Computed values

crystal; symmetry; functional; result
fluorite-type ScH2; Fm-3m; SevenNet-0 (machine-learned potential); "unit-cell volume 108.9 Å³; number of formula units Z 4"
trigonal Ho2O2(CN2); P-3m1, No. 164; DFT (r2SCAN); "cell volume V (Z = 1) 95.41 Å³; volume per atom 13.63 Å³"
monoclinic In2Al5GaTe4S4; Cm, No. 8; r2SCAN+D3(BJ); unit cell volume (32 atoms) 863.3 Å³
rhombohedral lanthanum titanium oxide La4Ti3O12; R-3, No. 148; PET-OMat-S (machine-learned potential); "conventional cell volume (hexagonal axes) 716.6 Å³; number of atoms in the cell 57"
rhombohedral intermetallic Ba4SrIn2; R-3m, No. 166; DFT (r2SCAN); "unit cell volume (hexagonal axes) 948.4 Å³; number of atoms in the cell 21; volume per atom 45.16 Å³"
rhombohedral barium tin oxide BaSn3O6; R3m, No. 160; MACE-MPA-0 (machine-learned potential); "cell volume V (hexagonal axes) 464.6 Å³; number of formula units Z 3"
RbYCdN2; P-4m2; AM05; "unit-cell volume 115.9 Å³; number of formula units Z 1; volume per atom 23.18 Å³"
rhombohedral thallium strontium lead bromide Tl2SrPbBr6; R3, No. 146; BLYP; "unit cell volume (hexagonal axes) 1287 Å³; number of formula units Z 3; volume per atom 42.90 Å³"
tetragonal barium magnesium copper germanide BaMg2Cu4Ge2; P4/mmm, No. 123; DFT (PBEsol); "volume of the unit cell 158.7 Å³; number of atoms in the cell 9"
tetragonal intermetallic CsRbZn2Bi2; P4mm, No. 99; MACE-MPA-0 (machine-learned potential); volume of the conventional unit cell (6 atoms) 218.2 Å³
CrB-type yttrium monosilicide; -; MACE-MPA-0 (machine-learned potential); "cell volume 173.8 Å³; number of atoms in the cell 8"
cubic barium lutetium sulfide BaLu2S4; Fd-3m, No. 227; r2SCAN+D3(BJ)-ATM; "cell volume (56 atoms) 1586 Å³; volume per atom 28.32 Å³"